DFT results

tetragonal In2LaCa (space group P4/mmm, #123) by DFT-r2SCAN => main component V_zz of the EFG tensor at Ca 0.63 ×10²¹ V/m², calcium electric field gradient (EFG) asymmetry parameter 0.00, magnitude of C_Q(Ca) 0.618 MHz, highest zero-field quadrupole resonance frequency of the Ca nuclei 0.132 MHz, main component V_zz of the EFG tensor at La -6.72 ×10²¹ V/m², lanthanum electric field gradient (EFG) asymmetry parameter 0.00
Sr3(PO4)2 (space group P21/c) by DFT-r2SCAN => main component V_zz of the EFG tensor at P -0.73 ×10²¹ V/m², phosphorus electric field gradient (EFG) asymmetry parameter 0.79
trigonal Sn7Pd12Y2 (space group P-3, #147) by DFT-r2SCAN => main component V_zz of the EFG tensor at Y -3.48 ×10²¹ V/m², yttrium electric field gradient (EFG) asymmetry parameter 0.00
trigonal Ti9C2O4 (space group P-3c1, #165) by DFT-r2SCAN => main component V_zz of the EFG tensor at C 0.13 ×10²¹ V/m², carbon electric field gradient (EFG) asymmetry parameter 0.00